crystal & symmetry & system & functional & result \\
\hline
Sr2CoSe3O9 & P-1, #2 & - & r2SCAN+U & isochoric specific heat at 298 K 0.477 J/(g K) \\
PtNi3Y2As4 & P-4m2, #115 & - & r2SCAN & states at the Fermi level 0.40 per eV per atom \\
Nb2BP & P63/mmc & - & PBEsol+DMFT & largest lasting moment of a d shell in the paramagnet 0.048 μB; largest instantaneous moment of a d shell 1.688 μB; mass enhancement of the quasiparticles 1.063 \\
Ac2CoRhO6 & P21/c & - & r2SCAN+U & net magnetic moment 0.4 μB per atom \\
Cu3W2Ti2 & P3m1, #156 & - & PET-MAD-S 1.6 (machine-learned potential) & elastic constant C44 65.00 GPa; Poisson's ratio (Hill average) 0.287; longitudinal speed of sound in a polycrystal 4.961 km/s; transverse speed of sound in a polycrystal 2.712 km/s; elastic Debye temperature 373.8 K \\
NiRu3(11-20) surface & P-6m2, #187 & 8.0 Å slab & EV93 & calculated band gap 0.0 eV \\
Sn2Nb3TiC2(01-11) surface & P3m1, #156 & - & r2SCAN & surface energy 1.7 J/m² \\
RuIrO4 & P2_1, #4 & 2/2 superlattice & r2SCAN & formation energy -1.0 eV per atom \\